Calculated properties

Calculations on a two-dimensional crystal of Ta₂W₂MoS₁₀ (Cm) (layer count 2) with optB88-vdW yield a theoretical E_g of 0.00 eV. With HSE06+SOC, we obtain for electron transport in CsNa₂Cl₃·2H₂O (C2/c) a maximum PF/τ at 300 K of 2.7 ×10¹⁰ W/(m K² s), a maximum PF/τ at 600 K of 7.5 ×10¹⁰ W/(m K² s) and a maximum PF/τ at 900 K of 13 ×10¹⁰ W/(m K² s).